Computed values

## TaNiPt2 (I4/mmm)
GGA-PBE results
mass density: 17.66 g/cc
energy relative to the most stable decomposition products: -60 meV atom⁻¹
atomisation energy per atom: 6.65 eV atom⁻¹
N(EF): 0.42 per eV per atom

## GdS2 (P21/c)
GGA-PBE results
mass density: 5.90 g/cc
energy relative to the most stable decomposition products: -1 meV atom⁻¹
atomisation energy per atom: 5.02 eV atom⁻¹
experiment: GdS2 (phase not stated): density 5.98 g/cm³ (x-ray)

## CdGaAlTe₄ (C222₁, #20)
r²SCAN+rVV10 results
mass density: 5.18 g/cc
energy relative to the most stable decomposition products: 50 meV atom⁻¹
atomisation energy per atom: 3.04 eV atom⁻¹

## BaY₂BeO₅ (I4/mcm, #140)
r²SCAN results
mass density: 6.02 g/cc
energy relative to the most stable decomposition products: 39 meV atom⁻¹
atomisation energy per atom: 6.55 eV atom⁻¹

## CsSn₂Br₄Cl (I4/mcm, #140)
r²SCAN+rVV10 results
mass density: 4.62 g/cc
energy relative to the most stable decomposition products: 1 meV atom⁻¹
atomisation energy per atom: 3.12 eV atom⁻¹

## La₄NpS₅ (I4/m, #87)
r²SCAN results
mass density: 6.34 g/cc
energy relative to the most stable decomposition products: 11 meV atom⁻¹
atomisation energy per atom: 5.84 eV atom⁻¹
N(EF): 0.58 per eV per atom

## Heusler Cu2ZrAl (Fm-3m)
r²SCAN results
mass density: 6.82 g/cc
atomisation energy per atom: 4.66 eV atom⁻¹
N(EF): 0.30 per eV per atom

## RbPaSe₃ (R3̄m, #166)
r²SCAN+rVV10 results
mass density: 5.32 g/cc
energy relative to the most stable decomposition products: 43 meV atom⁻¹
atomisation energy per atom: 4.71 eV atom⁻¹